{"formula": "Fe6Pd12Cu", "sg": "R-3, #148", "xc": "r²SCAN", "unit cell volume (hexagonal axes) [Å³]": 803.1, "number of formula units Z": 3, "volume per atom [Å³]": 14.09}
{"formula": "Zr2HgAl", "sg": "P4/mmm, #123", "xc": "PET-OMat-S (machine-learned potential)", "cell volume (Z = 1) [Å³]": 81.58, "volume per atom [Å³]": 20.40}
{"formula": "Cs2Sr2NpS6", "sg": "C2/m", "xc": "r²SCAN+rVV10", "unit cell volume [Å³]": 729.3, "number of atoms in the cell": 22, "volume per atom [Å³]": 33.15}
{"formula": "W", "sg": "P6/mmm, #191", "xc": "r²SCAN", "volume of the conventional unit cell [Å³]": 48.84, "number of atoms in the cell": 3}
{"formula": "CoRh2", "sg": "Immm", "xc": "r²SCAN", "volume of the conventional unit cell [Å³]": 79.20, "number of atoms in the cell": 6}
{"formula": "Hg2GeTe4", "sg": "I-42m, #121", "xc": "GGA-PBEsol", "volume of the conventional unit cell [Å³]": 468.0, "number of formula units Z": 2}
{"formula": "LaPd2Al2", "sg": "P4/nmm, #129", "xc": "optPBE-vdW", "unit cell volume [Å³]": 201.3, "number of formula units Z": 2, "volume per atom [Å³]": 20.13}
{"formula": "NiPt", "sg": "P-6m2", "xc": "GGA-PBEsol", "unit cell volume [Å³]": 26.11, "number of formula units Z": 1}